First-principles data

[MACE-MPA-0 (machine-learned potential)] rock-salt NaF: unit cell volume (8 atoms) = 106.6 Å³
[r2SCAN meta-GGA] tetragonal MgAg6Al2 [No. 136]: volume of the conventional unit cell = 302.6 Å³, number of formula units Z = 2
[DFT (PBE)] hexagonal WN2 [No. 194]: unit-cell volume (Z = 2) = 58.13 Å³
[SCAN] CsSnI3 [Pnma] (remark: it relaxed far from the starting structure): conventional cell volume (20 atoms) = 936.0 Å³, volume per atom = 46.80 Å³
[r2SCAN meta-GGA] orthorhombic CdZn3TeSSe2 [No. 38]: unit-cell volume = 397.3 Å³, number of formula units Z = 2
[PET-MAD-S 1.6 (machine-learned potential)] wurtzite InSb: conventional cell volume (4 atoms) = 139.8 Å³
[rev-vdW-DF2] AgSCO3F3 [R-3]: cell volume V (hexagonal axes, 54 atoms) = 765.8 Å³
[r2SCAN meta-GGA] orthorhombic CsSrBr3 [No. 63]: volume of the conventional unit cell = 791.6 Å³, number of formula units Z = 4
[HSE06 hybrid DFT] triclinic Sn3WO6 [No. 2]: unit-cell volume = 349.6 Å³, number of formula units Z = 2, volume per atom = 17.48 Å³
[MACE-MPA-0 (machine-learned potential)] SrAl2ZrO6 [R32]: volume of the conventional unit cell (hexagonal axes) = 315.9 Å³, number of formula units Z = 3, volume per atom = 10.53 Å³
[r2SCAN+rVV10] rhombohedral Rb3La3PaS8 [No. 166]: volume of the unit cell (hexagonal axes, Z = 3) = 1436 Å³
[DFT (PBEsol)] tetragonal SrPd2P2 [No. 139]: conventional cell volume = 171.6 Å³, number of formula units Z = 2, volume per atom = 17.16 Å³